Computed values

Crystal	Space group	Method	Unit cell volume [Å³]	Number of formula units Z
Zn₃V₂O₈	Imm2	r²SCAN	295.9	2